At the r2SCAN level, LaNi5Cu7 (#44) shows a field gradient Vzz (La) of 0.94 ×10²¹ V/m², a field gradient's asymmetry (La) of 0.28, a quadrupole coupling size (La) of 4.70 MHz and a highest NQR line (La) of 0.999 MHz. According to r2SCAN+rVV10, Rb2NaLiTe2 (#72) has a field gradient Vzz (Te) of 2.60 ×10²¹ V/m² and a field gradient's asymmetry (Te) of 0.29.